DFT results

- 1L SnS2/WSi2 (110) interface: r2SCAN+rVV10 (remark: the sheet didn't stay whole) ideal work of separation (unrelaxed) 3.013 J/m^2, interlayer distance 2.283 Å, work function Φ of the contact 4.275 eV, sheet-induced vacuum level shift 1.170 eV
- 1L HfSe2/Ta (100) interface: r2SCAN+rVV10 ideal work of separation (unrelaxed) 2.194 J/m^2, interlayer distance 1.811 Å, work function Φ of the contact 3.982 eV, sheet-induced vacuum level shift 1.039 eV